DFT results

compound	symmetry	case	method	result
SnV2O6 (tin vanadium oxide)	C2/c	constrained to the SnNb2O6 lattice	HSE06 hybrid DFT	energy at which optical absorption first reaches 10 per micrometre 1.900 eV; reflectance R at λ = 589 nm 26.75 %; n(589 nm) 3.044; imaginary refractive index (589 nm) 0.519; n(193 nm) 1.974; imaginary refractive index (193 nm) 1.438
Sr4PbSnS6 (strontium lead tin sulfide)	C2/m	-	r2SCAN meta-GGA	energy at which optical absorption first reaches 10 per micrometre 2.167 eV; n(193 nm) 1.456; imaginary refractive index (193 nm) 1.262